Computed values

At the Meep, on r2SCAN level, Sc₅O₇ (C2/m) shows an ER of the wire-grid polarizer (WGP) at 365 nm of 0.3 dB and a wire-grid polarizer transmittance at 365 nm of 95 %.